Calculated properties

[r²SCAN] wurtzite GaN [P63mc], vacancy of Ga next to a vacancy of N: transition level above valence band (+1/0) = 0.75 eV, transition level above valence band (0/-1) = 0.80 eV, transition level above valence band (-1/-2) = 1.34 eV
[r²SCAN with HSE06 band edges] ordered Zr0.5Ti0.5O2 [P2/c], substitutional N impurity at the O site, Wyckoff site 4g, x = 0.26, y = 0.44, z = 0.99 (remark: further charges may be stable): transition level above valence band (+3/-1) = 1.88 eV, transition level below conduction band (+3/-1) = 2.86 eV
[HSE] BaSi6ON8 [Imm2], antisite N on the O sublattice: transition level above valence band (0/-1) = 1.44 eV, transition level below conduction band (0/-1) = 4.19 eV
[HSE] layered perovskite La2Ti2O7 [P2_1], antisite La on the Ti sublattice, Wyck. 2a, frac. coords. 0.47 0.09 0.38: transition level above valence band (+1/-1) = 1.66 eV, transition level below conduction band (+1/-1) = 2.91 eV
[DD-RSH-CAM] NaRhZrO4 [Imma], antisite Zr on the Rh sublattice: transition level above valence band (+1/0) = 2.79 eV, transition level below conduction band (+1/0) = 1.95 eV, transition level above valence band (0/-1) = 3.86 eV, transition level below conduction band (0/-1) = 0.87 eV
[r²SCAN with HSE06 band edges] 3C-SiC [F-43m], Mg on Si's site (remark: further charges may be stable): transition level above valence band (-1/-2) = 1.39 eV, transition level below conduction band (-1/-2) = 0.84 eV
[HSE] anti-ReO3 Cu3N, substitutional O impurity at the N site: transition level above valence band (+1/0) = 0.85 eV, transition level below conduction band (+1/0) = 0.02 eV
[HSE] ScSiSe3 [R-3], As on Se's site: transition level above valence band (+1/0) = 0.81 eV, transition level below conduction band (+1/0) = 1.22 eV, transition level above valence band (0/-1) = 1.12 eV, transition level below conduction band (0/-1) = 0.91 eV
[PBE0] HfO2 [Pca2_1], Ta–Sr complex (Ta_Hf–Sr_Hf) (remark: the host may rearrange around Sr_Hf–Ta_Hf(+2); the host may rearrange around Sr_Hf–Ta_Hf(+1)): transition level above valence band (+2/+1) = 0.95 eV
[HSE] Si2N2O [Cmc2_1], vacancy–N complex (V_O–N_O): transition level above valence band (-1/-2) = 6.24 eV, transition level below conduction band (-1/-2) = 0.36 eV
[HSE] CdZnTe2 [P3m1], interstitial Cd (remark: further charges may be stable): transition level above valence band (+2/+1) = 0.88 eV, transition level below conduction band (+2/+1) = 0.81 eV, transition level above valence band (+1/0) = 1.25 eV, transition level below conduction band (+1/0) = 0.44 eV
[HSE] Cu2MgSiTeSe3 [Cm], substitutional F impurity at the Se site, Wyck. 2a, frac. coords. 0.89 0 0.74: transition level above valence band (+1/-1) = 1.14 eV, transition level below conduction band (+1/-1) = 0.64 eV